a search for surface states (r2SCAN) predicts that tetragonal Mg2TeS (#115) (remark: may differ on a face or cut of like energy) has a calculated semilocal surface band gap of 2.21 eV.